## Li2ZnSnTe4 (No. 82)
r2SCAN+rVV10 results
total magnetic moment per formula unit: 0.00 μB

## ScTi2B2O2 (No. 166)
r2SCAN+rVV10 results
total magnetic moment: 0.00 μB per formula unit

## SrBaRu2O6 (Fm-3m)
PBE results
remark: doubtful; another spin order may be lower
magnetic moment per formula unit: 3.53 μB

## Mn2C (No. 58)
r²SCAN results
total magnetic moment per formula unit: 5.24 μB

## FeNi3O4 (No. 221)
revTPSS results
remark: not the ground state
total magnetic moment per formula unit: 10.0 μB

## RbFeSe2 (No. 15)
r2SCAN+rVV10 results
total spin moment: 0.00 μB/formula unit

## SrGd2Rh8B6 (No. 69)
PBE+U results
remark: another spin order may be lower
net moment per formula unit: 14.26 μB

## NaGaP (C2/m)
r²SCAN results
magnetic moment: 0.00 μB per formula unit

## TaFe4Zn (No. 216)
SOGGA11 results
net magnetic moment per formula unit: 5.75 μB

## Mn2CoPd3 (No. 65)
optB88-vdW results
remark: another spin order may be lower
net moment: 10.20 μB per formula unit

## Al6Ge (No. 225)
r²SCAN results
magnetic moment: 0.00 μB per formula unit

## Rb2NaCaBiSe (No. 129)
r2SCAN+rVV10 results
magnetic moment: 0.00 μB/formula unit

## Nb8Rh (No. 139)
r²SCAN results
net magnetic moment: 0.00 μB/formula unit

## V3OsBe3 (P6mm)
r²SCAN results
net magnetic moment per formula unit: 1.67 μB

## TcBeGa2 (No. 139)
r²SCAN results
net moment per formula unit: 0.00 μB

## K3MoCl5 (No. 63)
r2SCAN+U+rVV10 results
total spin moment: 0.00 μB per formula unit